Calculated properties

YAmO4 (R-3m) was studied in r2SCAN, where its energy of formation equals -3.2 eV per atom.

CuPdSn (I4/mmm) was studied in PBEsol, where its energy of formation equals -0.3 eV per atom.

ScAuZn4 (I-4m2) was studied in r2SCAN, where its energy of formation equals -0.3 eV per atom.

Within GAM, Ba3Sr3Pb2SbGe3 (C2) is found to have an energy of formation of -0.3 eV per atom.

Within optB86b-vdW, Cu3PS4 (Pmn21) is found to have an energy of formation of -0.3 eV per atom.

Within r2SCAN+U+rVV10, Cs3V2Cl9 (P63/mmc) is found to have an energy of formation of -1.9 eV per atom.

Within r2SCAN, Sc2RuRh (Fm-3m) is found to have an energy of formation of -0.9 eV per atom.

Within r2SCAN, CoAg4Cu5 (P3m1) is found to have an energy of formation of 0.2 eV per atom.

AgIn(SeO4)2 (R-3) was studied in r2SCAN, where its energy of formation equals -0.9 eV per atom.

Within r2SCAN, Pt4Cu3Ga2 (C2/m) is found to have an energy of formation of -0.4 eV per atom.

Within r2SCAN+rVV10, Sr3ScZr2As6 (C2/m) is found to have an energy of formation of -1.4 eV per atom.

Within PBEsol, GeInF5 (C2/c) (remark: doubtful: it relaxed to a cell whose proportions differ from the given one's by over 8%) is found to have an energy of formation of -2.3 eV per atom.

Within r2SCAN+U, Ba2Mn2F11 (P32) is found to have an energy of formation of -3.3 eV per atom.

SrY4Mg5 (P4/mmm) was studied in r2SCAN, where its energy of formation equals -0.1 eV per atom.

Within AM05, CuAuInSn2 (P3m1) is found to have an energy of formation of 0.1 eV per atom.

Within HSE06, Pb2TiReO6 (C2/m) is found to have an energy of formation of -1.8 eV per atom.

Within r2SCAN, TmFe6Al6 (Immm) is found to have an energy of formation of -0.3 eV per atom.

SrBi2Ta2O9 (I4/mmm) was studied in r2SCAN, where its energy of formation equals -2.6 eV per atom.

Within r2SCAN, CaAu12 (I4/mmm) is found to have an energy of formation of -0.2 eV per atom.

Rh6IrCu (C2/m) was studied in r2SCAN, where its energy of formation equals 0.0 eV per atom.

Ba2CaSeO6 (Fm-3m) was studied in RPA@r2SCAN, where its energy of formation equals -2.4 eV per atom.

Au3Sn2Ge (Cmc21) was studied in r2SCAN, where its energy of formation equals 0.0 eV per atom.

When MnTe (P63/mmc) is measured, the formation enthalpy is -108.7 kJ/mol (298 K). Within r2SCAN+rVV10, rock-salt MnTe (Fm-3m) is found to have an energy of formation of -0.5 eV per atom.

Within MACE-MPA-0 (machine-learned potential), LaAu2Pt3 (Cmmm) is found to have an energy of formation of -0.6 eV per atom.

Na3AlNb2O6 (R-3m) was studied in r2SCAN, where its energy of formation equals -2.6 eV per atom.

WMoO6 (P21/c) was studied in r2SCAN+U, where its energy of formation equals -2.0 eV per atom.

Within SevenNet-l3i5 (machine-learned potential), ordered Sr0.5Ca0.5S2 (P4/nbm) is found to have an energy of formation of -1.4 eV per atom.

Ta4ZnTlC2 (P-6m2) was studied in PET-OMAD-S (machine-learned potential), where its energy of formation equals -0.4 eV per atom.

Y2O(CN2)2 (C2/c) was studied in r2SCAN, where its energy of formation equals -1.5 eV per atom.

ZnBeTe2 (I-42d) was studied in HSE06+D3, where its energy of formation equals -0.5 eV per atom.

Within r2SCAN+rVV10, Ag2PtBr4 (Cmce) is found to have an energy of formation of -0.3 eV per atom.

Within r2SCAN, Li2Cu2HgZnSnSiS8 (P2) is found to have an energy of formation of -0.8 eV per atom.